compound & symmetry & method & result \\
\hline
monoclinic Br2Cs2I4Pu & C2/m & r²SCAN+rVV10 & size of the spin moment per plutonium atom with spin-orbit interaction included 3.92 μ_B \\
tetragonal Fe2TaV & P4/mmm & r²SCAN & size of the spin moment per tantalum atom with spin-orbit interaction included 0.26 μ_B; size of the spin moment per vanadium atom with spin-orbit interaction included 1.22 μ_B; size of the spin moment per iron atom with spin-orbit interaction included 2.12 μ_B; net spin moment μ_S from a spin-orbit calculation 2.14 μB per formula unit \\
monoclinic BiEuO6Ra2 & C2/m & r²SCAN & size of the spin moment per europium atom with spin-orbit interaction included 5.88 μ_B \\
cubic Co4CuTa & F-43m & r²SCAN & size of the spin moment per tantalum atom with spin-orbit interaction included 0.45 μ_B; size of the spin moment per cobalt atom with spin-orbit interaction included 1.65 μ_B; net spin moment μ_S from a spin-orbit calculation 5.51 μB per formula unit \\